Computed values

When tetragonal RaNd<sub>2</sub>BeO<sub>5</sub> (space group I4/mcm, #140) is calculated with r²SCAN, the conventional cell volume (36 atoms) is 497.5 Å³ and the volume per atom is 13.82 Å³.